DFT results

Crystal, Symmetry, Method, Result
Sr2HfS4, Pbam, r2SCAN+rVV10, volume of the conventional unit cell (Z = 2) 344.8 Å³
Ru3LiSi2, "P6/mmm, hexagonal", SevenNet-l3i5 (machine-learned potential), unit cell volume 95.06 Å³; number of atoms in the cell 6; volume per atom 15.84 Å³
Sn2Pd6Sc, "C2/m, monoclinic", DFT-r2SCAN, cell volume V 297.9 Å³; number of formula units Z 2
Co6Rh3AgRu4, "Pm, monoclinic", SevenNet-l3i5 (machine-learned potential), unit-cell volume 185.5 Å³; number of formula units Z 1